Calculated properties

We ran r2SCAN meta-GGA on Au5 Si2 Sr1 (Immm, no. 71) and found that its 4d-projected local density of states at the Fermi level per eV per strontium atom is 0.36, its 5d-projected local density of states at the Fermi level per eV per gold atom is 0.090 and its 3p-projected local density of states at the Fermi level per eV per silicon atom is 0.39.

When Se substituting for C in Nb2AlC MAX phase (P63/mmc) (1 in 8) is calculated with DFT (PBEsol), the N(E) within ~0.4 eV of E<sub>F</sub> is 0.418 states/eV per atom.

When MgMo2O4 (Fd-3m) is calculated with r²SCAN+U, the pressure coefficient dν/dP of the highest optical mode at Γ is 6.08 cm⁻¹ per GPa, the mode Grüneisen parameter of the highest-frequency zone-center phonon is 1.55, the pressure derivative of the highest Raman-active phonon frequency is 6.08 cm⁻¹ per GPa, the lowest Grüneisen coefficient of Brillouin-zone-centre vibrations with frequencies exceeding 50 cm⁻¹ is -0.84, the bulk modulus from hydrostatic compression is 158 GPa and the highest zone-centre vibrational wavenumber excluding the longitudinal-optical (LO) shift is 616 cm⁻¹.

When Cs1 H2 Rb1 S1 Se1 (P2/c, no. 13) is calculated with derived from HSE06, and from the study of self-trapping (r²SCAN+rVV10, with the carrier's self-interaction removed), with any spin-orbit correction, the calculated E<sub>g</sub> (incl. any SOC shift) − STH level depth is 2.66 eV.

We ran r2SCAN meta-GGA on Hf1 N6 Y5(010) (C2/m, no. 12) (Y<sub>2</sub>N<sub>2</sub>-terminated, with YHfN<sub>2</sub> beneath) and found that its specific surface energy is 2.16 J/m².

We ran r2SCAN meta-GGA on In1 Rh4 Sb3 (Pm, no. 6) and found that its intensity reflection coefficient at 450 nm is 47 %, its intensity reflection coefficient at 550 nm is 51 %, its intensity reflection coefficient at 633 nm is 54 % and its intensity reflection coefficient at 650 nm is 54 %.

When cubic pyrochlore Ca<sub>2</sub>Ta<sub>2</sub>O<sub>7</sub> (-3% strain applied along the [111] axis) is calculated with r2SCAN meta-GGA, the energy relative to the unstrained structure is 10.61 meV atom⁻¹ and the uniaxial tensile stress (negative in compression) is -8.765 GPa.

When SrPt4Zn8 (I4/mmm) is calculated with r2SCAN meta-GGA, the spectral width of the indefinite-permittivity range is 0.00 eV and the average interband contribution to Im(ε) in the 800–2500 nm range is 39.

We ran r2SCAN meta-GGA on O9 Re2 Zn2(011) (C2/m, no. 12) and found that its specific surface energy is 0.16 J/m².

We ran r²SCAN+rVV10 with HSE06 band edges on P63/mmc Ti3SiC2(0001) on I-42d AgAlS2(103) (remark: this method failed a lab check: a barrier's change between two metals on one substrate) and found that its n-SBH is 0.73 eV and its p-SBH is 2.46 eV.

We ran r2SCAN meta-GGA on TaMnFeGa (F-43m) and found that its tantalum site moment is -0.58 Bohr magnetons, its manganese site moment is 3.33 Bohr magnetons and its iron site moment is 2.57 Bohr magnetons.

We ran r²SCAN+SOC on holes in BaIn2O4 (P21/m) and found that its maximum power factor divided by relaxation time at 300 K is 21 ×10¹⁰ W/(m K² s), its maximum power factor divided by relaxation time at 600 K is 33 ×10¹⁰ W/(m K² s) and its maximum power factor divided by relaxation time at 900 K is 36 ×10¹⁰ W/(m K² s).